DFT results

compound & space group & theory & result \\
\hline
Li2EuSiS4 & I-42m & r²SCAN & 5d-projected electron count per Eu site in the occupied bands 1.3; 4f-projected electron count per Eu site in the occupied bands 7.0; mean energy of the filled europium 4f states measured from the valence band edge -0.05 eV; 3p-projected electron count per Si site in the occupied bands 2.2; 3p-projected electron count per S site in the occupied bands 4.9; mean energy of the filled sulfur 3p states measured from the valence band edge -4.28 eV \\
CoNiAs4 & P2/m & r²SCAN & 3d-projected electron count per Co site in the occupied bands 7.9; E_F-referenced center of mass of the occupied Co 3d partial DOS -2.00 eV; 3d-projected electron count per Ni site in the occupied bands 8.7; E_F-referenced center of mass of the occupied Ni 3d partial DOS -2.81 eV; 4s-projected electron count per As site in the occupied bands 1.7; E_F-referenced center of mass of the occupied As 4s partial DOS -11.16 eV \\
CrF6U & C2/m, monoclinic & r²SCAN+U & 2p-projected electron count per F site in the occupied bands 5.5; mean energy of the filled fluorine 2p states measured from the valence band edge -6.35 eV \\
W2Ir2PtB5 & Imm2 & r²SCAN & 5d-projected electron count per W site in the occupied bands 4.8; E_F-referenced center of mass of the occupied W 5d partial DOS -4.04 eV; 5d-projected electron count per Ir site in the occupied bands 7.8; E_F-referenced center of mass of the occupied Ir 5d partial DOS -4.17 eV; 5d-projected electron count per Pt site in the occupied bands 8.8; E_F-referenced center of mass of the occupied Pt 5d partial DOS -4.61 eV \\
AlSc2Ti & P4/mmm, tetragonal & r²SCAN & 3d-projected electron count per Sc site in the occupied bands 1.9; E_F-referenced center of mass of the occupied Sc 3d partial DOS -1.37 eV; 3d-projected electron count per Ti site in the occupied bands 2.9; E_F-referenced center of mass of the occupied Ti 3d partial DOS -1.18 eV; 3p-projected electron count per Al site in the occupied bands 2.8; E_F-referenced center of mass of the occupied Al 3p partial DOS -2.04 eV \\
Sc9ZrIn2 & P4/mmm & r²SCAN & 5p-projected electron count per In site in the occupied bands 2.9; E_F-referenced center of mass of the occupied In 5p partial DOS -1.90 eV \\
AlLa2Ni9 & Cmmm, orthorhombic & r²SCAN & 5d-projected electron count per La site in the occupied bands 2.5; E_F-referenced center of mass of the occupied La 5d partial DOS -2.82 eV; 4f-projected electron count per La site in the occupied bands 0.3; E_F-referenced center of mass of the occupied La 4f partial DOS -1.81 eV; 3d-projected electron count per Ni site in the occupied bands 8.9; E_F-referenced center of mass of the occupied Ni 3d partial DOS -1.79 eV \\
MgMnI4 & R-3m & r²SCAN+U+rVV10 & 3d-projected electron count per Mn site in the occupied bands 5.2; mean energy of the filled manganese 3d states measured from the valence band edge -3.92 eV; 5p-projected electron count per I site in the occupied bands 5.6; mean energy of the filled iodine 5p states measured from the valence band edge -2.00 eV \\
Ce3Cs4Se8U & R-3m, rhombohedral & r²SCAN+rVV10 & 5f-projected electron count per U site in the occupied bands 3.2; mean energy of the filled uranium 5f states measured from the valence band edge -0.13 eV; 4p-projected electron count per Se site in the occupied bands 4.8; mean energy of the filled selenium 4p states measured from the valence band edge -3.11 eV \\
KLi6O6Sb & R-3m, rhombohedral & r²SCAN & 2p-projected electron count per O site in the occupied bands 5.3; mean energy of the filled oxygen 2p states measured from the valence band edge -1.64 eV \\
SmCuTeS & Pbca & r²SCAN & 5d-projected electron count per Sm site in the occupied bands 1.9; 3d-projected electron count per Cu site in the occupied bands 9.8; mean energy of the filled copper 3d states measured from the valence band edge -2.54 eV; 5s-projected electron count per Te site in the occupied bands 1.7; mean energy of the filled tellurium 5s states measured from the valence band edge -11.56 eV; 5p-projected electron count per Te site in the occupied bands 4.7 \\
Al7Pd2Zr3 & R-3m, rhombohedral & r²SCAN & 4d-projected electron count per Zr site in the occupied bands 3.1; E_F-referenced center of mass of the occupied Zr 4d partial DOS -1.70 eV; 4d-projected electron count per Pd site in the occupied bands 9.3; E_F-referenced center of mass of the occupied Pd 4d partial DOS -4.06 eV; 3p-projected electron count per Al site in the occupied bands 2.3; E_F-referenced center of mass of the occupied Al 3p partial DOS -3.55 eV \\
C4H8ClNO2S & P21/c, monoclinic & r²SCAN+rVV10 & 2p-projected electron count per N site in the occupied bands 3.0; mean energy of the filled nitrogen 2p states measured from the valence band edge -4.90 eV; 3p-projected electron count per S site in the occupied bands 3.5; mean energy of the filled sulfur 3p states measured from the valence band edge -3.39 eV; 3p-projected electron count per Cl site in the occupied bands 5.7; mean energy of the filled chlorine 3p states measured from the valence band edge -0.70 eV \\
Ca2F8Pb & C2/m, monoclinic & r²SCAN & 6s-projected electron count per Pb site in the occupied bands 0.8; mean energy of the filled lead 6s states measured from the valence band edge -6.56 eV; 6p-projected electron count per Pb site in the occupied bands 0.6; mean energy of the filled lead 6p states measured from the valence band edge -3.39 eV; 2p-projected electron count per F site in the occupied bands 5.7; mean energy of the filled fluorine 2p states measured from the valence band edge -1.57 eV \\
HPaSeTe & R3m, rhombohedral & r²SCAN+rVV10 & 6d-projected electron count per Pa site in the occupied bands 3.0; 5f-projected electron count per Pa site in the occupied bands 1.6; mean energy of the filled protactinium 5f states measured from the valence band edge -1.15 eV; 1s-projected electron count per H site in the occupied bands 1.0; mean energy of the filled hydrogen 1s states measured from the valence band edge -3.82 eV; 5s-projected electron count per Te site in the occupied bands 1.7 \\
CsTiBr4 & C2/c & r²SCAN+U+rVV10 & 5p-projected electron count per Cs site in the occupied bands 6.0; mean energy of the filled cesium 5p states measured from the valence band edge -7.44 eV; 3d-projected electron count per Ti site in the occupied bands 2.5; mean energy of the filled titanium 3d states measured from the valence band edge -1.81 eV; 4p-projected electron count per Br site in the occupied bands 5.5; mean energy of the filled bromine 4p states measured from the valence band edge -2.17 eV \\